Computed values

Sr3Al2Cd4 (C2/m)
functional: PET-OMat-S (machine-learned potential)
unit-cell volume: 522.6 Å³
number of formula units Z: 2

VMnAl (I4mm)
functional: MACE-MPA-0 (machine-learned potential)
unit cell volume (Z = 2): 77.25 Å³
volume per atom: 12.88 Å³

orthorhombic Ca2RuIrGaSi (Pmm2)
functional: r²SCAN
unit-cell volume: 123.7 Å³
number of atoms in the cell: 6

rhombohedral Sc3GaO6 (R-3)
functional: MACE-MPA-0 (machine-learned potential)
unit cell volume (hexagonal axes, 60 atoms): 688.9 Å³
volume per atom: 11.48 Å³

hexagonal Sr2CaCl6 (P-62m)
functional: r²SCAN+rVV10
volume of the unit cell: 214.9 Å³
number of formula units Z: 1

cubic PtAg3 (Pm-3m)
functional: AM05
volume of the conventional unit cell (4 atoms): 64.85 Å³
volume per atom: 16.21 Å³

Li3Ag (Fm-3m)
functional: vdW-DF2
cell volume (16 atoms): 268.4 Å³
volume per atom: 16.78 Å³

monoclinic dilithium oxalate (Li2C2O4) (P21/c)
functional: r²SCAN+rVV10
cell volume V: 145.6 Å³
number of formula units Z: 2

orthorhombic MgHgZnS3 (Imm2)
functional: PBEsol
cell volume V (12 atoms): 267.4 Å³

rhombohedral W3Ru2 (R-3m)
functional: MACE-MPA-0 (machine-learned potential)
conventional cell volume (hexagonal axes, 15 atoms): 233.1 Å³
volume per atom: 15.54 Å³

Hf4Mo (C2/m)
functional: HSE06
unit cell volume: 210.9 Å³
number of formula units Z: 2
volume per atom: 21.09 Å³

tetragonal ErNbSi (P4/nmm)
functional: PBEsol
unit-cell volume (6 atoms): 121.4 Å³
volume per atom: 20.23 Å³

Ba2CaWO6 (Fm-3m)
functional: HSE06
unit cell volume: 591.7 Å³
number of formula units Z: 4
volume per atom: 14.79 Å³

orthorhombic EuPdGa (Pnma)
functional: PBE
cell volume: 257.0 Å³
number of atoms in the cell: 12

orthorhombic FeGeF7 (C2221)
functional: r²SCAN+U+rVV10
unit cell volume (36 atoms): 405.7 Å³

tetragonal Zr2IrCo3Si4 (P-4m2)
functional: PET-OMat-S (machine-learned potential)
volume of the unit cell (10 atoms): 141.1 Å³

rhombohedral YSc3AlN5 (R3m)
functional: PBE
cell volume V (hexagonal axes): 345.6 Å³
number of atoms in the cell: 30

cubic CoPt3 (Pm-3m)
functional: r²SCAN
cell volume V (Z = 1): 58.00 Å³

orthorhombic VWO5 (Pmn21)
functional: MACE-MPA-0 (machine-learned potential)
conventional cell volume: 189.3 Å³
number of atoms in the cell: 14

MgSnGe2As4 (Cm)
functional: LDA
unit cell volume (Z = 2): 377.4 Å³

trigonal CdAgCl3 (P-31m)
functional: r²SCAN-L
conventional cell volume (Z = 2): 247.0 Å³
volume per atom: 24.70 Å³

orthorhombic Lu2S2BrCl (Pmm2)
functional: r²SCAN+D4
unit cell volume: 161.0 Å³
number of formula units Z: 1

rhombohedral Y2Mn5Co12 (R-3m)
functional: r²SCAN
volume of the conventional unit cell (hexagonal axes): 768.9 Å³
number of atoms in the cell: 57

tetragonal Hf3Pd5 (P4/mmm)
functional: PBEsol
unit cell volume: 134.6 Å³
number of atoms in the cell: 8